Computed values

## Ce-Gd-Ru compound Ce₂GdRu₂ (C2/c)
DFT-r2SCAN results
DOS(E_F): 0.74 per eV per atom

## Heusler Ni₂HfAl (Fm3̄m)
DFT-r2SCAN results
DOS(E_F): 0.67 per eV per atom